Computed values

Compound  Space group  Case  Functional  Remark  Result  lab value
6H-SiC  -  -  r2SCAN  -  strong optical absorption onset E_onset at 10 μm⁻¹ 5.066 eV; reflectivity at 589 nm 20.43 %; RI at 589 nm 2.650; imaginary part of the refractive index at 589 nm 0.000; RI at 193 nm 3.969; imaginary part of the refractive index at 193 nm 1.238  refractive index = 2.7 (6H)
ilmenite-type ZnSnO3  No. 148  Zn 2p3/2 core level  HSE06  -  EB referred to the valence-band maximum (VBM) 1016.00 eV  -
Bi2(CO3)3  No. 199  holes in the valence band  r2SCAN with spin–orbit coupling  -  (S²σ/τ)_max at room temperature 14 ×10¹⁰ W/(m K² s); (S²σ/τ)_max at T = 600 K 26 ×10¹⁰ W/(m K² s); (S²σ/τ)_max at T = 900 K 34 ×10¹⁰ W/(m K² s)  -
Ti(SO3)2  P21/c  at 300 K  r2SCAN+U  -  median group velocity vg of the heat carriers in the most thermally resistive direction 1.3 km/s  -
VPd5Pt2  No. 55  -  r2SCAN  -  mean atomic volume 14.7 Å3/atom  -
Sr3Ga3NbSi2O14  No. 150  -  r2SCAN  -  strongest IR peak position 592 cm⁻¹; band strength A of the most intense IR absorption 2512 km/mol; IR intensity summed over all modes 17458 km/mol; highest longitudinal-optic (LO) polar mode frequency 1034 cm⁻¹  -
Y3RuO6  No. 148  at 300 K  r2SCAN  -  phonon frequency at 50% of cumulative κ_lat (grain size 100 nm) 84 cm⁻¹; phonon frequency at 90% of cumulative κ_lat (grain size 100 nm) 203 cm⁻¹  -
SrSi7P10  No. 1  -  r2SCAN  -  single-crystal elastic constant C11 138 GPa; single-crystal elastic constant C12 30.0 GPa; single-crystal elastic constant C13 21.8 GPa; single-crystal elastic constant C22 108 GPa; single-crystal elastic constant C23 35.1 GPa; single-crystal elastic constant C33 111 GPa  -
Ba2Re6S11  No. 167  -  r2SCAN  -  elastic shear modulus 33.5 GPa; Young modulus 85.3 GPa; Poisson's ratio 0.27; density 7.31 g/cm3; modulus of hydrostatic compression 59.5 GPa; universal anisotropy index (5G_V/GR + KV/KR − 6) 0.43  -
sapphire (Al2O3)  -  -  r2SCAN  -  density 3.99 g/cm3; signed distance to the hull of all other phases (positive above) -313 meV/atom; E_coh 6.45 eV atom⁻¹  density = 3.98 g/cm³ (ceramic, sintered), cohesive energy = 731 kcal/mol, or 6.34 eV per atom (corundum)
beta-BaZn2P2  -  -  r2SCAN  -  E above hull 25 meV/atom; E_coh 3.17 eV atom⁻¹; density 5.15 g/cm3  -
CuMn5S8  No. 216  -  r2SCAN  -  single-crystal elastic constant C11 84.3 GPa; single-crystal elastic constant C12 73.4 GPa; single-crystal elastic constant C44 39.1 GPa  -
LiBaCeTe3  No. 63  -  r2SCAN+rVV10  -  mean atomic volume 33.9 Å3/atom  -
CaInBi  No. 63  -  r2SCAN+rVV10  -  average Ca Bader charge 1.40 e; average In Bader charge -0.04 e; average Bi Bader charge -1.36 e  -
KAg2BiCl6  No. 146  -  r2SCAN+rVV10  -  n(Bi 6p) per atom summed over filled states 1.8; n(Cl 3p) per atom summed over filled states 5.6; band center ε_3p − E_VBM of occupied Cl states -2.90 eV  -
substitutional Pt on the Mo site at the MoSi2(001)/Si(110) interface  -  1.59×10¹⁴ per cm²  HSE06  a lone dopant may differ; an idealized interface; the same calculation in r2SCAN failed its lab check  n-type Schottky barrier ΦBn 0.75 eV; p-type Schottky barrier height 0.40 eV  -
Rb2ScCl5  No. 123  -  PBEsol  -  lowest zone-centre optic mode frequency (negative when imaginary) 31.75 cm⁻¹; mean electronic dielectric constant ε∞ 2.714; zero-frequency electronic refractive index (directional average) 1.647; ne − no 0.051  -
CsCu(SO4)2  No. 12  -  HSE06  -  calculated smallest valence-to-conduction band separation at the same k-point 1.89 eV  -
ZnInGa6  No. 25  -  r2SCAN  -  R(450 nm) 73 %; R(550 nm) 62 %; R(633 nm) 60 %; R(650 nm) 60 %  -
ZnTiTeO6  No. 163  holes in the valence band  HSE06 with spin–orbit coupling  -  thermopower at room temperature for a doping level of 1e+18 cm⁻³ 800 uV/K; thermopower at room temperature for a doping level of 1e+19 cm⁻³ 602 uV/K; thermopower at room temperature for a doping level of 1e+20 cm⁻³ 404 uV/K; thermopower at room temperature for a doping level of 1e+21 cm⁻³ 208 uV/K  -
MgGaAlO4  No. 74  -  r2SCAN  -  incompressibility 204 GPa  -
SrCuAl2  Cmcm  -  r2SCAN  -  incompressibility 53 GPa  -
Li3Ba2HgSb4  No. 115  -  r2SCAN+rVV10  -  Ba 5d projected DOS at the Fermi level (states/eV per Ba atom) 0.035; Hg 5d projected DOS at the Fermi level (states/eV per Hg atom) 0.001; Sb 5s projected DOS at the Fermi level (states/eV per Sb atom) 0.016; Sb 5p projected DOS at the Fermi level (states/eV per Sb atom) 0.16  -
TlAg2IrCl6  No. 148  -  r2SCAN+rVV10  -  magnitude of the Cl quadrupole coupling constant 32.2 MHz; highest Cl NQR frequency 16.1 MHz  -